| formula | method | ideal work of separation (W_sep) [J m-2] | shortest interatomic distance across the interface [Å] | work function difference (SrHg minus Zr) [eV] |
|---|---|---|---|---|
| SrHg (111) [Pm-3m]/Zr (0001) [P6_3/mmc] | r²SCAN+rVV10 | 1.99 | 2.99 | -1.35 |